Computed values

La2BiO2 (I4/mmm) by r²SCAN -> volume of the unit cell 236.7 Å³, number of formula units Z 2
cubic AgCs3Cl4 (Pm-3m) by PBEsol -> volume of the unit cell (Z = 1) 289.9 Å³
rhombohedral In5AsSb4 (R3m) by PET-MAD-S 1.6 (machine-learned potential) -> cell volume V (hexagonal axes) 1008 Å³, number of formula units Z 3
triclinic Re2WSe4 (P-1) by r2SCAN+rVV10 -> cell volume 295.3 Å³, number of formula units Z 2
orthorhombic Sn2PbMn2 (Cmce) by PBE -> cell volume V 847.2 Å³, number of atoms in the cell 40
tetragonal Bi3La (I4/mmm) by r²SCAN -> cell volume V (8 atoms) 254.1 Å³
rhombohedral Sn2Na4Sb2IBr (R3m) by HSE06+D3 -> conventional cell volume (hexagonal axes) 865.8 Å³, number of formula units Z 3
tetragonal In2AgSc3 (P4/mmm) by r2SCAN+SOC -> unit-cell volume (Z = 1) 129.4 Å³
trigonal HfLaSbO6 (P312) by PBEsol -> unit cell volume (9 atoms) 128.6 Å³
trigonal AlCu2ScO4 (P-3m1) by r²SCAN -> volume of the conventional unit cell (Z = 1) 90.46 Å³
tetragonal Ru2TiSc (P4/mmm) by PBEsol -> volume of the unit cell 59.92 Å³, number of formula units Z 1
cubic IrSi2 (Fm-3m) by r²SCAN -> cell volume 183.0 Å³, number of formula units Z 4
monoclinic AlSrF5 (C2/c) by r²SCAN -> unit cell volume 407.7 Å³, number of formula units Z 4, volume per atom 14.56 Å³
hexagonal GeO2 (P6_322) by PET-OMat-S (machine-learned potential) -> volume of the conventional unit cell (Z = 4) 217.4 Å³, volume per atom 18.12 Å³
cubic Al2Y6O (Fm-3m) by r²SCAN -> conventional cell volume 875.2 Å³, number of formula units Z 4
monoclinic Al2In2CaSrTe4Se4 (P2) by HSE06 -> unit cell volume 439.1 Å³, number of formula units Z 1
monoclinic Ge4S2SeTe (Pm) by r2SCAN+rVV10 -> unit cell volume 188.9 Å³, number of formula units Z 1
hexagonal SnTiZn (P6_3/mmc) by PET-OMat-S (machine-learned potential) -> volume of the conventional unit cell (6 atoms) 108.6 Å³, volume per atom 18.10 Å³
trigonal MoRuNb (P3m1) by PBEsol -> unit cell volume 46.12 Å³, number of formula units Z 1, volume per atom 15.37 Å³
rhombohedral Sn2In2Te3 (R-3m) by r2SCAN+rVV10 -> volume of the unit cell (hexagonal axes) 669.3 Å³, number of formula units Z 3
1T-HfSe2 (P-3m1) by r2SCAN+rVV10 -> unit-cell volume (3 atoms) 75.64 Å³
MnBiO4 (Cmcm) by PET-MAD-S 1.6 (machine-learned potential) -> conventional cell volume (Z = 4) 274.3 Å³
rhombohedral Zr4HfS10 (R-3m) by PBEsol -> cell volume (hexagonal axes) 827.6 Å³, number of atoms in the cell 45
monoclinic UNi2Tl2S4 (C2/m) by r²SCAN -> cell volume V (18 atoms) 397.6 Å³
naquite (FeSi) by PET-OMat (a learned potential that was trained on PBE), at its own relaxed structure and not DFT's -> unit cell volume (8 atoms) 87.92 Å³
orthorhombic Au2SrSiSe4 (I222) by r2SCAN+rVV10 -> unit cell volume 414.4 Å³, number of atoms in the cell 16
trigonal Hg3Pb3S4Te2 (P3m1) by r2SCAN+rVV10 -> volume of the conventional unit cell (12 atoms) 402.4 Å³
tetragonal Mo3Gd2O12 by r²SCAN -> cell volume V (Z = 2) 590.2 Å³
trigonal Mn3Li2GeO6 (P-31m) by r2SCAN+U -> unit cell volume (24 atoms) 252.7 Å³
W8Al3B (P422) by PBEsol -> unit-cell volume 172.3 Å³, number of atoms in the cell 12
tetragonal SnMgRb2Se4 (I-42m) by r2SCAN+rVV10 -> unit cell volume (16 atoms) 471.5 Å³
monoclinic MoWSTe3 (Cm) by PBE+D3(BJ) -> unit cell volume 271.3 Å³, number of atoms in the cell 12